Q: What does r²SCAN give for cubic potassium bismuthide?
A: The conventional cell volume (Z = 4) is 636.3 Å³.

Task: estimate the PBE result for manganese phosphorus triselenide (#148).
Answer: volume of the unit cell (hexagonal axes, 30 atoms) 809.7 Å³